Computed values

cubic CsF6In2Mo (space group Fm-3m)
functional: PBE
unit-cell volume: 905.7 Å³
number of formula units Z: 4

triclinic Cl5HfHg2 (space group P-1)
functional: r2SCAN+rVV10
unit-cell volume (Z = 1): 223.0 Å³

InGa5N4As2 (space group P1)
functional: PBEsol
unit-cell volume: 181.5 Å³
number of formula units Z: 1

tetragonal AuCeSb2 (space group P4/nmm)
functional: PET-OMat-S (machine-learned potential)
unit-cell volume (8 atoms): 200.8 Å³
volume per atom: 25.10 Å³

beta-AlGaO3
functional: LDA
unit-cell volume (Z = 4): 192.7 Å³
volume per atom: 9.636 Å³

tetragonal CuTaZn2 (space group P4mm)
functional: PBEsol
unit-cell volume: 56.05 Å³
number of formula units Z: 1

monoclinic sodium trihydrogen selenite (space group P21/c)
functional: r2SCAN+rVV10
unit-cell volume: 274.3 Å³
number of atoms in the cell: 24
volume per atom: 11.43 Å³

tetragonal Fe8Sc3Ta (space group P-4m2)
functional: r2SCAN
unit-cell volume (12 atoms): 170.6 Å³

tetragonal CrFeNi2 (space group I4/mmm)
functional: r2SCAN
unit-cell volume: 91.28 Å³
number of formula units Z: 2

rhombohedral CCl2Hf2 (space group R-3m)
functional: rev-vdW-DF2
unit-cell volume (hexagonal axes): 266.7 Å³
number of atoms in the cell: 15

hexagonal Cd2In2O5 (space group P63/mmc)
functional: MACE-MPA-0 (machine-learned potential)
unit-cell volume (18 atoms): 276.1 Å³

rhombohedral Au4Ca4GeSi3 (space group R3)
functional: HSE06
unit-cell volume (hexagonal axes, 36 atoms): 824.5 Å³